Calculated properties

According to r2SCAN+U, Co3(C2O4)(SeO3)2 in #12 has an O 2p PDOS per atom integrated over occupied states of 4.9 and a barycentre of the filled part of the O 2p band referenced to the valence band edge E_v of -3.86 eV.
According to r2SCAN, Ba2AgRuO6 in #59 has an O 2p PDOS per atom integrated over occupied states of 5.0 and a band center ε_2p − E_F of occupied O states of -2.89 eV.
At the r2SCAN+rVV10 level, Ga3AsTeSe2 in Cm shows a Ga 4s PDOS per atom integrated over occupied states of 1.1, a barycentre of the filled part of the Ga 4s band referenced to the valence band edge E_v of -7.41 eV, a Ga 4p PDOS per atom integrated over occupied states of 1.8, an As 4s PDOS per atom integrated over occupied states of 1.4, a barycentre of the filled part of the As 4s band referenced to the valence band edge E_v of -11.33 eV and an As 4p PDOS per atom integrated over occupied states of 3.6.
According to r2SCAN, Rb2ThF7 in #15 has a F 2p PDOS per atom integrated over occupied states of 5.5 and a barycentre of the filled part of the F 2p band referenced to the valence band edge E_v of -1.26 eV.
According to r2SCAN, Eu5(PO4)3Cl in P63/m has an O 2p PDOS per atom integrated over occupied states of 4.9, a barycentre of the filled part of the O 2p band referenced to the valence band edge E_v of -7.05 eV, a Cl 3p PDOS per atom integrated over occupied states of 5.4 and a barycentre of the filled part of the Cl 3p band referenced to the valence band edge E_v of -6.62 eV.
At the r2SCAN level, RbAcPdO3 in #12 shows a Rb 4p PDOS per atom integrated over occupied states of 5.9, a barycentre of the filled part of the Rb 4p band referenced to the valence band edge E_v of -10.77 eV, a Pd 4d PDOS per atom integrated over occupied states of 8.6, a barycentre of the filled part of the Pd 4d band referenced to the valence band edge E_v of -2.55 eV, an Ac 6d PDOS per atom integrated over occupied states of 1.2 and a barycentre of the filled part of the Ac 6d band referenced to the valence band edge E_v of -3.12 eV.
At the r2SCAN level, RhRuF6 in P312 shows a Rh 4d PDOS per atom integrated over occupied states of 7.1, a barycentre of the filled part of the Rh 4d band referenced to the valence band edge E_v of -2.61 eV, a Ru 4d PDOS per atom integrated over occupied states of 6.0, a barycentre of the filled part of the Ru 4d band referenced to the valence band edge E_v of -2.48 eV, a F 2p PDOS per atom integrated over occupied states of 5.5 and a barycentre of the filled part of the F 2p band referenced to the valence band edge E_v of -5.62 eV.
According to r2SCAN, La2Ir3ZnP4 in #115 has a Zn 3d PDOS per atom integrated over occupied states of 9.9, a band center ε_3d − E_F of occupied Zn states of -8.09 eV, a P 3p PDOS per atom integrated over occupied states of 3.6 and a band center ε_3p − E_F of occupied P states of -4.74 eV.